Computed values

formula & symmetry & functional & remark & DFT-RPBE adsorption energy of atomic oxygen minus that of OH [eV] \\
\hline
TiNi$_{2}$Cu & Pmmn, #59 & RPBE & −0.04 eV on another face & -0.39 \\